With HSE06, we obtain for B2 AlPt [No. 221] a volume per atom of 14.4 Å3/atom.
With r2SCAN, we obtain for trigonal Al<sub>7</sub>Ga<sub>4</sub>Ag [No. 164] a bare conduction-electron plasma energy E<sub>p</sub> of 9.41 eV, a lowest unscreened intraband plasma energy over electric-field directions of 8.81 eV, a lowest-energy plasmon of 14.70 eV, a negative of the ratio of the real to the imaginary part of the permittivity at 633 nm of 2.5, an α<sub>s</sub> (opaque sample) of 9 % and a VLT (10 nm film) of 8 %.
With r2SCAN + SOC, we obtain for orthorhombic Sn<sub>2</sub>Ga<sub>2</sub>S<sub>5</sub> [No. 33] an energy separation of the spin-split valence bands of 1 meV and a SOC-induced conduction-band spin splitting of 58 meV.
With r2SCAN, we obtain for tetragonal Pt<sub>7</sub>ScGe<sub>2</sub> [No. 139] (remark: metallic, and in good metals electrons carry most of the heat) a bulk-to-shear modulus ratio of 3.00, a longitudinal wave velocity of 4.33 km s⁻¹, a shear wave velocity of 2.08 km s⁻¹, a v<sub>m</sub> of 2.34 km s⁻¹, a Θ<sub>D</sub> of 275 K and a κ<sub>L</sub>,min of 0.74 W/(m K).
With r2SCAN, we obtain for a Pb atom occupying an In lattice site (PbIn) (site 2 of 3) in tetragonal In<sub>3</sub>Sc<sub>5</sub>N<sub>8</sub> [No. 99] (16.7% Pb) (remark: doubtful) a total magnetic moment per cell of 0.230 Bohr magnetons and a largest local spin magnetic moment μ<sub>spin</sub> of 0.055 Bohr magnetons.
With r2SCAN, we obtain for monoclinic Cu<sub>2</sub>NiLa<sub>8</sub> [No. 12] a Fermi-level DOS projected onto La 5d orbitals (per eV per La atom) of 0.84, a Fermi-level DOS projected onto La 4f orbitals (per eV per La atom) of 0.10, a Fermi-level DOS projected onto Ni 3d orbitals (per eV per Ni atom) of 0.40 and a Fermi-level DOS projected onto Cu 3d orbitals (per eV per Cu atom) of 0.089.
With BEEF-vdW, we obtain for Ta5NbC4 [P4/m] (at 3 GPa) a volume per atom of 12.1 Å3/atom.
With r2SCAN, we obtain for cubic AlIrV<sub>2</sub> [No. 216] a Fermi-level DOS projected onto V 3d orbitals (per eV per V atom) of 0.79, a Fermi-level DOS projected onto Ir 5d orbitals (per eV per Ir atom) of 0.31 and a Fermi-level DOS projected onto Al 3p orbitals (per eV per Al atom) of 0.090.
Calculations on tetragonal RuGe<sub>2</sub> [No. 140] with HSE06 yield a density of states within about 0.4 eV of the Fermi energy of 0.377 states/eV per atom, a polycrystalline shear modulus in the Voigt-Reuss-Hill approximation of 86.17 GPa, a Hill Young's modulus E<sub>H</sub> of 222.9 GPa, an elastic stiffness c11 of 307.7 GPa, an elastic stiffness c12 of 125.6 GPa and an elastic stiffness c13 of 106.0 GPa.
Calculations on D03 LaMg<sub>3</sub> (110) on orthorhombic Cd<sub>2</sub>GeAs<sub>4</sub> (001), fit 3 with r2SCAN+rVV10 (remark: this method failed a lab check: work of separation) yield a work of separation W<sub>sep</sub> of 1.38 J/m^2.
Calculations on monoclinic AuSc<sub>4</sub>AsTe<sub>2</sub> [No. 10] with r2SCAN yield a real relative permittivity (n² − k²) at 633 nm of 6.4 and an Im(ε) at 633 nm of 8.1.
Calculations on glassy Si<sub>0.33</sub>H<sub>0.28</sub>N<sub>0.28</sub>C<sub>0.11</sub> (ρ = 2.725 g/cm³) with r2SCAN+rVV10 (remark: a learned potential made the glass; this method failed its lab check; its conductivities tend to be low) yield a thermal conductivity (Allen-Feldman, 100 K) of 0.436 W/(m K), a thermal conductivity (Allen-Feldman, 150 K) of 0.686 W/(m K), a thermal conductivity (Allen-Feldman, 200 K) of 0.876 W/(m K), a thermal conductivity (Allen-Feldman, 250 K) of 1.02 W/(m K), a thermal conductivity (Allen-Feldman, 400 K) of 1.28 W/(m K) and a thermal conductivity (Allen-Feldman, 500 K) of 1.37 W/(m K).
Calculations on tetragonal Nb<sub>2</sub>S [No. 129] (spin-orbit: if heavy) with anisotropic Eliashberg theory in r2SCAN yield an anisotropic Eliashberg Tc with the r2SCAN functional (incl. SOC correction, if any) of 11.0 K.
Calculations on tetragonal CdSr<sub>2</sub>BaSb<sub>2</sub>O [No. 107] with LDA (remark: doubtful: it includes the strain energy of another functional's geometry) yield a formation energy from the elements of -1.29 eV per atom.
With PBEsol, we obtain for monoclinic AuMnO<sub>2</sub> [No. 12] a bulk modulus K of 134 GPa.
Calculations on monoclinic Th<sub>6</sub>Si<sub>2</sub>PTe<sub>3</sub> [No. 12] with r2SCAN+rVV10 yield a per-atom electron population of the occupied P(3p) states of 3.5, an occupied P 3p band center relative to the Fermi level of -3.55 eV, a per-atom electron population of the occupied Te(5s) states of 1.6, an occupied Te 5s band center relative to the Fermi level of -12.31 eV, a per-atom electron population of the occupied Te(5p) states of 4.3 and an occupied Te 5p band center relative to the Fermi level of -4.07 eV.
With r2SCAN, we obtain for hexagonal Ti<sub>4</sub>CuN<sub>3</sub> [No. 194] a lightness (L*) of 82, a redness (a*) of 2, a CIE b* of 8 and a CIE 1976 a,b chroma of 8.
With HSE06, we obtain for tetragonal TaCu<sub>2</sub>AgS<sub>4</sub> [No. 121] a computed E<sub>g</sub> of 1.50 eV.
With PBE0, we obtain for C15 Zn<sub>2</sub>Zr [No. 227] a formation energy from the elements of -0.33 eV per atom. In experiments on it, the formation enthalpy is -148 kJ/mol (298 K).
With r2SCAN, we obtain for tetragonal Al<sub>2</sub>Ni<sub>9</sub>W [No. 123] a volume-specific absorption cross-section σ<sub>abs</sub>/V of a small sphere in H₂O (400–700 nm) of 11 μm²/μm³ and a volume-specific absorption cross-section σ<sub>abs</sub>/V of a small sphere in H₂O (700–1350 nm) of 2.6 μm²/μm³.
Calculations on AgCuCdSiSe4 [I-4] (+1.2% uniaxial strain along [110]) with r2SCAN+D3(BJ) yield a computed E<sub>g</sub> of 0.67 eV.
Calculations on tetragonal MoNbSnO<sub>6</sub> [No. 102] with r2SCAN+U yield a principal component of the electric field gradient at the tin site of -4.25 ×10²¹ V/m², a quadrupole asymmetry parameter for tin of 0.50, a principal component of the electric field gradient at the niobium site of -4.50 ×10²¹ V/m², a quadrupole asymmetry parameter for niobium of 0.95, an abs(C<sub>Q</sub>) for Nb of 34.8 MHz and a highest Nb NQR frequency of 5.36 MHz.
With r2SCAN, we obtain for monoclinic La<sub>2</sub>OSe<sub>2</sub> [No. 14] (at 300 K) a κ<sub>L</sub> of 2.3 W/(m K), an isotopically pure κ<sub>ph</sub> of 2.3 W/(m K), a lattice thermal conductivity κ<sub>L</sub> for 100 nm grains of 1.7 W/(m K), a lattice heat diffusivity of 1.5 mm²/s, a C<sub>V</sub>/V of 1.57 MJ/(m³ K) and a heat-capacity-weighted anharmonic linewidth (% of frequency) of 2.0.
Calculations on tetragonal PtPd<sub>2</sub>Yb [No. 123] with r2SCAN (remark: doubtful: two programs disagree under PBEsol) yield a unit cell dimension a of 4.077 angstrom, a c-axis length of 3.938 angstrom, a mean nearest-neighbor separation of 2.834 angstrom and an average distance d<sub>avg</sub> from Pd to the 12 nearest atoms of 2.850 angstrom.